Calculated properties

crystal, space group, functional, spin magnetisation [T]
trigonal NaMnCrCl6, P-31c, r2SCAN with spin–orbit coupling, 0.44
cubic Mn2AuS4, Fd-3m, r2SCAN with spin–orbit coupling, 0.62
cubic NbV4Sn, F-43m, r2SCAN with spin–orbit coupling, 0.12
C22H28MnN4O6, P-1, r2SCAN with spin–orbit coupling, 0.11